formula	space group	theory	remark	result
In₂NbTi₃	#65	r²SCAN	-	energy above hull 0.0 meV/atom; cohesive energy 4.44 eV/atom; states at Fermi level 0.56 per eV per atom; unenhanced Sommerfeld coefficient 7.92 mJ/(mol K²); density 7.01 g/cm³
AgMo₆Te₆	#12	r2SCAN+rVV10	-	energy above hull 0.0 meV/atom; cohesive energy 4.41 eV/atom; states at Fermi level 0.28 per eV per atom; unenhanced Sommerfeld coefficient 8.5 mJ/(mol K²); density 7.38 g/cm³; formation energy with spin-orbit coupling -0.235 eV/atom
BaIn4Sn3	P4/mmm	r²SCAN	-	energy above hull 70 meV/atom; cohesive energy 2.93 eV/atom; states at Fermi level 0.31 per eV per atom; unenhanced Sommerfeld coefficient 5.92 mJ/(mol K²); density 6.40 g/cm³; formation energy with spin-orbit coupling -0.252 eV/atom
Au₂NiSr₈	#12	r²SCAN	-	energy above hull 39 meV/atom; cohesive energy 2.65 eV/atom; states at Fermi level 0.67 per eV per atom; unenhanced Sommerfeld coefficient 17.4 mJ/(mol K²); density 4.21 g/cm³; formation energy with spin-orbit coupling -0.297 eV/atom
PdTc₃	#194	r²SCAN	-	energy above hull 0.0 meV/atom; cohesive energy 5.81 eV/atom; states at Fermi level 0.39 per eV per atom; unenhanced Sommerfeld coefficient 3.68 mJ/(mol K²); density 11.64 g/cm³
PrPtSn	#62	r²SCAN	4f levels left out	energy above hull 0.0 meV/atom; states at Fermi level 0.52 per eV per atom; unenhanced Sommerfeld coefficient 3.69 mJ/(mol K²); density 10.68 g/cm³; formation energy with spin-orbit coupling -1.105 eV/atom
ordered Hf₀.₅Zr₀.₅Ru	#225	r²SCAN	-	energy above hull 1 meV/atom; cohesive energy 6.95 eV/atom; states at Fermi level 0.19 per eV per atom; unenhanced Sommerfeld coefficient 0.90 mJ/(mol K²); density 11.47 g/cm³; formation energy with spin-orbit coupling -0.795 eV/atom
SrCu4Ga6	P-6m2	r²SCAN	-	energy above hull 58 meV/atom; cohesive energy 3.35 eV/atom; states at Fermi level 0.28 per eV per atom; unenhanced Sommerfeld coefficient 7.2 mJ/(mol K²); density 7.09 g/cm³